Q: What does r²SCAN give for Y3Ga5O12 in Ia-3d?
A: The electron density of states mass is 0.35 m_e, the effective density of conduction states at 300 K is 5.1e+18 per cm³, the distance to the next conduction band is 1.08 eV, the hole mass is 5.8 m_e, the hole density of states mass is 14 m_e and the effective density of valence states at 300 K is 1.4e+21 per cm³.

Task: estimate the r²SCAN result for the strontium aluminum oxide SrAl₂O₄ in Ama2, orthorhombic.
Answer: electron density of states mass 0.46 m_e, effective density of conduction states at 300 K 7.8e+18 per cm³, distance to the next conduction band 1.70 eV, hole mass 3.1 m_e, hole density of states mass 4.8 m_e and effective density of valence states at 300 K 2.7e+20 per cm³

Q: What does r2SCAN+rVV10 give for the calcium tin sulfide Ca₃Sn₂S₇ in Ima2, orthorhombic?
A: The electron density of states mass is 4.4 m_e, the effective density of conduction states at 300 K is 2.3e+20 per cm³, the distance to the next conduction band is 0.00 eV, the hole mass is 3.2 m_e, the hole density of states mass is 3.9 m_e and the effective density of valence states at 300 K is 1.9e+20 per cm³.

Q: What does r2SCAN+U give for the strontium chromium zirconium oxide Sr₃Cr₂ZrO₉ in C2, monoclinic?
A: The electron density of states mass is 17 m_e, the effective density of conduction states at 300 K is 1.8e+21 per cm³, the distance to the next conduction band of its spin is 0.01 eV, the hole mass is 4.5 m_e, the hole density of states mass is 8.9 m_e and the effective density of valence states at 300 K is 6.6e+20 per cm³.

Task: estimate the r²SCAN result for the strontium platinum hafnium oxide Sr₂PtHfO₆ in Fm-3m, cubic.
Answer: electron density of states mass 4.4 m_e, effective density of conduction states at 300 K 2.3e+20 per cm³, distance to the next conduction band 0.00 eV, hole mass 1.9 m_e, hole density of states mass 10 m_e and effective density of valence states at 300 K 8.5e+20 per cm³

Q: What does r²SCAN give for the sodium thallium strontium fluoride NaTlSrF₆ in P-31c, trigonal?
A: The electron density of states mass is 0.86 m_e, the effective density of conduction states at 300 K is 2e+19 per cm³, the distance to the next conduction band is 0.50 eV, the hole mass is 14 m_e, the hole density of states mass is 21 m_e and the effective density of valence states at 300 K is 2.5e+21 per cm³.

Q: What does r²SCAN give for the silver cadmium fluoride AgCdF₄ in I4/mcm, tetragonal?
A: The electron density of states mass is 28 m_e, the effective density of conduction states at 300 K is 3.8e+21 per cm³, the distance to the next conduction band of its spin is 0.00 eV, the hole density of states mass is 34 m_e, the effective density of valence states at 300 K is 4.9e+21 per cm³ and the distance to the next valence band of its spin is 0.00 eV.

Task: estimate the r2SCAN+rVV10 result for the silver bismuth chloride Ag₂BiCl₅ in C2/c, monoclinic.
Answer: electron density of states mass 2.2 m_e, effective density of conduction states at 300 K 8.4e+19 per cm³, distance to the next conduction band 0.53 eV, hole mass 1.9 m_e, hole density of states mass 1.9 m_e and effective density of valence states at 300 K 6.8e+19 per cm³

Q: What does r2SCAN+rVV10 give for the rubidium cadmium antimonide RbCdSb in P6₃/mmc, hexagonal?
A: The electron density of states mass is 0.082 m_e, the effective density of conduction states at 300 K is 5.9e+17 per cm³, the distance to the next conduction band is 0.10 eV, the hole mass is 0.32 m_e, the hole density of states mass is 0.83 m_e and the effective density of valence states at 300 K is 1.9e+19 per cm³.

Q: What does r2SCAN+U give for the aluminum vanadium molybdenum oxide AlVMoO₆ in P4₂nm, tetragonal?
A: The electron density of states mass is 8.8 m_e, the effective density of conduction states at 300 K is 6.6e+20 per cm³, the distance to the next conduction band of its spin is 0.01 eV, the hole mass is 9.7 m_e, the hole density of states mass is 15 m_e and the effective density of valence states at 300 K is 1.5e+21 per cm³.

Q: What does r2SCAN+U give for Fe4As5O13 in P-1?
A: The electron density of states mass is 10 m_e, the effective density of conduction states at 300 K is 8.1e+20 per cm³, the distance to the next conduction band of its spin is 0.08 eV, the distance to the conduction bottom of the other spin is 0.20 eV, the hole density of states mass is 12 m_e and the effective density of valence states at 300 K is 1e+21 per cm³.

Task: estimate the r²SCAN result for Li₃Ge₂Cl₇ in Cmc2₁, orthorhombic.
Answer: electron density of states mass 3.4 m_e, effective density of conduction states at 300 K 1.6e+20 per cm³, distance to the next conduction band 0.00 eV, hole mass 1.7 m_e, hole density of states mass 1.5 m_e and effective density of valence states at 300 K 4.6e+19 per cm³

Q: What does r2SCAN+rVV10 give for Cs3Ce2AcTe6 in C2/m?
A: The electron density of states mass is 24 m_e, the effective density of conduction states at 300 K is 3e+21 per cm³, the distance to the next conduction band of its spin is 0.00 eV, the hole density of states mass is 27 m_e, the effective density of valence states at 300 K is 3.6e+21 per cm³ and the distance to the next valence band of its spin is 0.82 eV.

Q: What does r²SCAN give for YAgTe2O8 in I-4?
A: The electron density of states mass is 0.39 m_e, the effective density of conduction states at 300 K is 6e+18 per cm³, the distance to the next conduction band is 2.20 eV, the hole mass is 4.7 m_e, the hole density of states mass is 11 m_e and the effective density of valence states at 300 K is 8.6e+20 per cm³.

Task: estimate the r2SCAN+U result for the silver chromium chloride Ag₅CrCl₈ in Cmmm, orthorhombic.
Answer: electron density of states mass 14 m_e, effective density of conduction states at 300 K 1.3e+21 per cm³, distance to the next conduction band of its spin 0.00 eV, hole mass 1.1 m_e, hole density of states mass 2.3 m_e and effective density of valence states at 300 K 8.9e+19 per cm³

Q: What does r2SCAN+rVV10 give for MgCdTe2 in R3m?
A: The electron density of states mass is 0.14 m_e, the effective density of conduction states at 300 K is 1.4e+18 per cm³, the distance to the next conduction band is 1.21 eV, the hole mass is 0.68 m_e, the hole density of states mass is 1.6 m_e and the effective density of valence states at 300 K is 5.1e+19 per cm³.